Simulation summary

GeHf3N2 (P63/mmc)
functional: MACE-MPA-0 (machine-learned potential)
GH: 91.47 GPa
Young's modulus (Voigt–Reuss–Hill average): 237.1 GPa
C11: 301.7 GPa
C12: 132.3 GPa
C13: 150.1 GPa
C33: 274.2 GPa

CsS2Yb (P63/mmc)
functional: hybrid DFT (HSE06)
computed smallest direct band-gap energy Eg,dir: 2.40 eV

As2F2HfO6 (P-3m1)
functional: SevenNet-0+D3(BJ) (machine-learned potential)
lowest zone-center optical phonon frequency (negative if imaginary): -53.05 cm-1

HfK2SnTe4 (P2/m)
functional: r2SCAN+rVV10 shifted to the HSE06 gap
photon energy at which the direct absorption coefficient reaches 10 μm⁻¹: 1.52 eV
ideal solar cell efficiency for a 0.5 μm thick absorber with direct absorption only: 5.3 %

Ba3Cu2Si4 (C2/m)
functional: DFT (r2SCAN)
wavelength of the dip in reflectivity: 510 nm
reflectance at the dip: 32 %

ZrCo4Zn8 (I4/mmm)
functional: r2SCAN + spin-orbit coupling
spin magnetization μ₀M: 0.40 T

Ca2N3Nb (C2/c), hole transport
functional: r2SCAN + spin-orbit coupling
maximum PF/τ at 300 K: 4.4 ×10¹⁰ W/(m K² s)
maximum PF/τ at 600 K: 12 ×10¹⁰ W/(m K² s)
maximum PF/τ at 900 K: 21 ×10¹⁰ W/(m K² s)

(001)-oriented AlIr2Mg surface (P4/mmm)
functional: DFT (r2SCAN)
surface energy: 2.26 J m-2